Simulation summary

With PBEsol+DMFT, we obtain for LaRh$_4$Hg in No. 216 a Sommerfeld coefficient γ of 24.912 mJ/(mol K²).